Calculated properties

Within PBE+D3(BJ), InS<sub>6</sub>Sb<sub>3</sub> [R3m] is found to have a unit cell volume (hexagonal axes) of 698.4 Å³ and a number of formula units Z of 3.

Ga7As3Bi4 [R3m] was studied in PET-OMAD-S (machine-learned potential), where its unit cell volume (hexagonal axes) equals 1161 Å³ and its number of formula units Z equals 3.

LaTiClF6 [P21/m] was studied in r²SCAN, where its cell volume equals 291.4 Å³, its number of atoms in the cell equals 18 and its volume per atom equals 16.19 Å³.

Be<sub>2</sub>O<sub>5</sub>Zn<sub>3</sub> [Imm2] was studied in GGA-PBEsol, where its volume of the unit cell (Z = 2) equals 191.1 Å³.